Computed values

According to HISS, CSc₂ in P3̄m1 has a volume of the unit cell of 53.85 Å³ and a number of atoms in the cell of 3.
According to WC, CaCuO2 in P4/mmm has a volume of the unit cell (4 atoms) of 46.05 Å³ and a volume per atom of 11.51 Å³.
According to HSE03, IrTa in Cmcm has a volume of the unit cell (Z = 4) of 130.8 Å³.
According to Stillinger-Weber (force field), CdHg4S2Se3 in Imm2 has a volume of the unit cell (20 atoms) of 535.9 Å³.
At the PET-MAD-S 1.6 (machine-learned potential) level, Sn2Ge3C in Cm shows a volume of the unit cell (12 atoms) of 265.1 Å³.
At the PET-OMAD-S (machine-learned potential) level, IRb in F4̄3m shows a volume of the unit cell of 544.4 Å³ and a number of formula units Z of 4.
According to DFT (LDA), AsBePSn in I2₁2₁2₁ has a volume of the unit cell (16 atoms) of 325.7 Å³.
At the DFT-PBE level, Hf3V2Ru2In4 in Pbam shows a volume of the unit cell of 414.3 Å³ and a number of atoms in the cell of 22.
At the DFT-PBE level, hexagonal GaP shows a volume of the unit cell of 85.18 Å³ and a number of formula units Z of 2.
According to DFT-r2SCAN, CuP₃Si₂ in Cm has a volume of the unit cell (12 atoms) of 214.2 Å³.
According to DFT-r2SCAN, Co2PtNi2Al5 in P4/mmm has a volume of the unit cell of 120.8 Å³ and a number of formula units Z of 1.
According to DFT-r2SCAN, MnFe14Co in Cmmm has a volume of the unit cell of 380.2 Å³, a number of atoms in the cell of 32 and a volume per atom of 11.88 Å³.
At the DFT-PBEsol level, CsS₂Y in R3̄m shows a volume of the unit cell (hexagonal axes) of 335.4 Å³ and a number of formula units Z of 3.
According to SevenNet-0 (machine-learned potential), C₃Ge₃Si₅Zr in P3m1 has a volume of the unit cell of 196.2 Å³, a number of atoms in the cell of 12 and a volume per atom of 16.35 Å³.
According to DFT-r2SCAN, HfZn₃ in Cmcm has a volume of the unit cell of 251.2 Å³ and a number of atoms in the cell of 16.
According to PET-MAD-S 1.6 (machine-learned potential), F₈GeSr₂ in C2/m has a volume of the unit cell of 324.9 Å³, a number of atoms in the cell of 22 and a volume per atom of 14.77 Å³.
According to PET-OMAD-S (machine-learned potential), AlGaSb2 in P-4m2 has a volume of the unit cell of 115.3 Å³ and a number of formula units Z of 1.
At the DFT-PBEsol level, La3InC in Pm-3m shows a volume of the unit cell of 137.8 Å³, a number of atoms in the cell of 5 and a volume per atom of 27.56 Å³.
According to DFT-HSE06, MoSi2-type PdTi₂ has a volume of the unit cell of 94.84 Å³ and a number of formula units Z of 2.
According to DFT-r2SCAN, Nb₂S₃V in R32 has a volume of the unit cell (hexagonal axes) of 268.1 Å³, a number of formula units Z of 3 and a volume per atom of 14.89 Å³.
According to DFT-PBE, PTa in I4₁md has a volume of the unit cell of 126.6 Å³, a number of formula units Z of 4 and a volume per atom of 15.83 Å³.
According to r2SCAN+rVV10, Hf2CoIn in C2/m has a volume of the unit cell of 304.3 Å³ and a number of atoms in the cell of 16.
According to DFT-r2SCAN, Mg₅Zn₃ in C2/m has a volume of the unit cell (32 atoms) of 607.0 Å³ and a volume per atom of 18.97 Å³.
According to MACE-MPA-0 (machine-learned potential), GeSe₄Sn₃ in P2/c has a volume of the unit cell (16 atoms) of 421.7 Å³ and a volume per atom of 26.36 Å³.
At the r2SCAN+D3(BJ) level, GaIn₃S₂Se₂ in Pm shows a volume of the unit cell (8 atoms) of 213.4 Å³.
At the DFT-r2SCAN level, CsRb3TeSSe4 in Cm shows a volume of the unit cell (20 atoms) of 723.8 Å³ and a volume per atom of 36.19 Å³.
According to BLYP, Eu₃In₂P₄ in Pnnm has a volume of the unit cell (18 atoms) of 493.2 Å³ and a volume per atom of 27.40 Å³.
According to DFT-r2SCAN, O₁₂Sr₄TiZr₃ in P4/mmm has a volume of the unit cell of 274.4 Å³ and a number of formula units Z of 1.
According to DFT-PBEsol, SnTi in P6₃/mmc has a volume of the unit cell (4 atoms) of 85.77 Å³.
At the DFT (LDA) level, Cu2ZnGeS2Se2 in Fmm2 shows a volume of the unit cell of 615.8 Å³ and a number of atoms in the cell of 32.
According to DFT (LDA), NiSiTa in F4̄3m has a volume of the unit cell of 172.7 Å³ and a number of formula units Z of 4.
According to PET-OMat-S (machine-learned potential), Ag₂MgS₄Si in P4̄2m has a volume of the unit cell of 176.8 Å³ and a number of formula units Z of 1.